Crystal, Space group, Method, Net moment per formula unit [μB]
LiTaO2, P-6m2, r²SCAN, 0.00
Fe4ScY, "F-43m, cubic", GGA-PBE, 5.80
AgSc3, "Imma, orthorhombic", r²SCAN, 0.00
foordite (tin niobate), -, GGA-PBE, 0.00